Simulation summary

## Pt4Sr2Si2As (space group No. 119)
r²SCAN results
net magnetic moment: 0.0 μB per atom

## titanium gallium antimonide Ti6GaSb2 (space group No. 189)
r²SCAN results
remark: metallic, and in good metals electrons carry most of the heat
bulk over shear modulus: 2.08
longitudinal sound speed: 5.68 km/s
transverse sound speed: 3.07 km/s
mean sound speed: 3.43 km/s
Debye temperature: 389 K
minimum lattice thermal conductivity: 0.96 W/(m K)

## Ca-Al compound CaAl (space group No. 57)
r²SCAN results
mean Bader charge (Ca): 1.27 e
mean Bader charge (Al): -1.27 e

## Co-Pt compound CoPt3 (space group No. 139)
HISS results
density of states within about 0.2 eV of the Fermi level: 0.586 states/eV per atom
spin polarisation near the Fermi level: -48.71 %
largest spin moment on one atom: 2.466 μB
experiment: CoPt3 (Cu3Au type, Pm-3m): ordered moment = 1.64 μB (for Co, atomically ordered)